Simulation summary

ScCuS2 (space group #156) by MACE-MPA-0 (machine-learned potential) => c44 28.85 GPa, Voigt-Reuss-Hill Poisson ratio ν_VRH 0.313, polycrystalline longitudinal elastic wave velocity vl 5.846 km/s, aggregate shear-wave velocity VS 3.052 km/s, Debye temperature (elastic) 385.3 K
LiOsF6 (space group R-3) by LC-ωPBE => computed bandgap 9.5 eV
LaCoRhGa2 (space group #11) by DFT (r2SCAN) => nearest-neighbour Co–Ga distance 2.35 Å, nearest-neighbour Rh–Ga distance 2.52 Å, nearest-neighbour La–Rh distance 3.13 Å
K2Hg2Br5 (space group #12) by r²SCAN+rVV10 => wavelength at the reflectance minimum 550 nm, reflectance at the dip minimum 7 %
LiSr2PO (space group #123) by SCAN => CBM effective mass 0.22 mₑ
TaNb4Mn5 (space group #123) by DFT (r2SCAN) => mean density of states in a window of roughly ±0.2 eV centred on EF 0.261 states/eV per atom
Hf3Al4C6 (space group R-3m) by DFT (r2SCAN) => Re εr at 633 nm wavelength 1.8, imaginary permittivity ε″ at 633 nm 7.8
Ru2Si (010) (Pnma)/ZrMo2 (110) (Fd-3m) stack by r²SCAN+rVV10 => work of separation W_sep 5.14 J m-2, d_min (film–substrate) 2.41 Å, work function difference (Ru2Si minus ZrMo2) 0.728 eV
RbHfF5 (space group Cmce), Ba on Rb's site, in the growth that favours it most by r²SCAN with HSE06 band edges (remark: further charges may be stable) => E_form at the VBM (q = +1) -6.24 eV
V6PtSi (space group #200) by DFT (r2SCAN) => plasma frequency ωp 2.60 eV, √⟨v_F²⟩ 1.55 ×10⁵ m/s, product of resistivity and mean free path 12.9 ×10⁻¹⁶ Ω m²
In2TeSe (space group P-6m2) by r²SCAN+rVV10 => energy above the convex hull 19 meV per atom, atomization energy per atom 3.15 eV per atom, calculated density 5.58 g cm⁻³, formation energy with SOC -0.525 eV per atom
FeOF3 (space group #2) by hybrid DFT (HSE06) => computed bandgap 2.9 eV
SrPtZn4 (space group P-6m2) by DFT (r2SCAN) => elastic stiffness C11 102 GPa, elastic stiffness C12 61.0 GPa, elastic stiffness C13 66.2 GPa, elastic stiffness C33 154 GPa, elastic stiffness C44 33.9 GPa
Ca3Zn4Al7 (space group #12) by DFT (r2SCAN) => elastic stiffness C44 55.1 GPa, elastic stiffness C55 37.6 GPa, elastic stiffness C66 42.5 GPa, elastic stiffness C15 3.4 GPa, elastic stiffness C25 -3.4 GPa, elastic stiffness C35 1.3 GPa
Y8P3NSe4 (space group R-3m) by DFT (r2SCAN) => average Bader charge of Y 1.78 e, average Bader charge of P -2.07 e, average Bader charge of N -2.07 e, average Bader charge of Se -1.50 e
YPt4Au (space group #216) by DFT (r2SCAN) => Vzz(Y) 0.00 ×10²¹ V/m²